r²SCAN run on orthorhombic La₆CuGa₅ in Cmmm, No. 65 finished: number of 4s electrons per gallium atom in filled states = 1.2, centre of gravity of the occupied Ga 4s states with respect to the Fermi energy = -5.84 eV, number of 4p electrons per gallium atom in filled states = 2.0, centre of gravity of the occupied Ga 4p states with respect to the Fermi energy = -1.36 eV
r²SCAN run on orthorhombic RbLi₆(BO₃)₂F in Pnma, No. 62, (031)-oriented surface, top layer 2 Li, then Rb, from the bulk band edges finished: E_vac − E_VBM = 5.01 eV
r²SCAN run on tetragonal SrNiSi₃ in I4mm, No. 107, (001)-oriented surface, top layer Sr, then Si and, on the other side, top layer Ni, then 2 Si finished: mean surface energy γ = 1.23 J/m2, average of the principal surface stresses (mean of both faces, tension positive) = 0.4 N/m
MS-B86bl run on TaNi5 in P-62m finished: DOS near E_F (about ±0.2 eV) = 0.794 states/eV per atom
r²SCAN run on Li5BrO6 in C2/m finished: number of 4p electrons per bromine atom in filled states = 1.7, VBM-referenced center of mass of the occupied Br 4p partial DOS = -7.05 eV, number of 2p electrons per oxygen atom in filled states = 5.0, VBM-referenced center of mass of the occupied O 2p partial DOS = -2.07 eV
GGA-PBEsol run on trigonal K₂Mg₂Si₂O₇ in P3̄1m, No. 162, at a pressure of 4.5 GPa finished: calculated direct gap E_g,dir = 5.390 eV
r²SCAN run on cubic lithium zinc phosphide (LiZnP) in F4̄3m, No. 216 finished: E_above_hull = 0.0 meV per atom, cohesive energy (E_coh) = 2.80 eV atom⁻¹, ρ = 3.69 g/cm^3
HSE run on monoclinic La₂AgF₈ in C2/m, No. 12 finished: largest unsigned sphere-projected magnetic moment among silver sites = 0.62 μ_B
r²SCAN run on rhombohedral Ba₂BiNbO₆ in R3̄, No. 148, -2% (0001) biaxial strain finished: ΔE vs. the undeformed cell = 9.011 meV per atom, ⟨σ_∥⟩ (tension positive) = -4.562 GPa
r²SCAN run on La2HfPd9 in P4/mmm finished: imaginary dielectric function ε_2 (interband only) at 0.5 eV = 18, imaginary dielectric function ε_2 (interband only) at 0.75 eV = 9.1, imaginary dielectric function ε_2 (interband only) at 1 eV = 4.2, imaginary dielectric function ε_2 (interband only) at 1.25 eV = 3.2, imaginary dielectric function ε_2 (interband only) at 1.5 eV = 3.4, imaginary dielectric function ε_2 (interband only) at 2 eV = 26
r²SCAN run on tetragonal V₂RhAl₂ in I4/mmm, No. 139 finished: vanadium 3d density of states at the Fermi energy per eV per vanadium atom = 0.83, rhodium 4d density of states at the Fermi energy per eV per rhodium atom = 0.36, aluminum 3p density of states at the Fermi energy per eV per aluminum atom = 0.19
HSE06+D3 run on trigonal thorium ditelluride (ThTe₂) in P3̄m1, No. 164 finished: calculated smallest valence-to-conduction band separation at the same k-point = 1.95 eV, calculated E_gap with SO coupling = 1.42 eV, ρ = 7.32 g/cm^3, formation energy ΔE_cp relative to the most competing phases = 198 meV per atom